Simulation summary

[r²SCAN+D4] MgGa₂O₄ (space group Cmcm): unit cell volume (Z = 4) = 260.1 Å³, volume per atom = 9.291 Å³
[r²SCANh] CsCdInTe₃ (space group C2/c): volume of the unit cell = 3948 Å³, number of atoms in the cell = 96, volume per atom = 41.12 Å³
[r²SCAN+U+rVV10] LiMnO(AsO₄) (space group P1̄): unit-cell volume = 163.0 Å³, number of formula units Z = 2
[PET-OMat-S (machine-learned potential)] Ba2Pt2Zn (space group Immm): volume of the unit cell = 268.2 Å³, number of atoms in the cell = 10, volume per atom = 26.82 Å³
[r2SCAN] ZrPdGe (space group P6̄m2): volume of the conventional unit cell (Z = 1) = 51.54 Å³
[r2SCAN] L12-ordered AgAu₃: volume of the conventional unit cell (Z = 1) = 69.66 Å³, volume per atom = 17.41 Å³
[LDA] antifluorite Na₂S: cell volume (12 atoms) = 260.4 Å³
[PET-OMAD-S (machine-learned potential)] Mo₅CuAl₂ (space group P4̄m2): volume of the conventional unit cell = 117.1 Å³, number of atoms in the cell = 8